{"compound": "cubic perovskite CsHgF3", "space_group": "Pm-3m", "method": "self-consistent phonons (a learned potential corrected by r²SCAN, on DFT's structure as the potential relaxed it when warm)", "vibrational contribution to the free energy at 300 K by SCPH with an interatomic potential corrected to the r2SCAN level [meV per atom]": -44.5, "SCPH anharmonicity score at 300 K for the structure relaxed by an r2SCAN-corrected machine-learned interatomic potential": 0.4}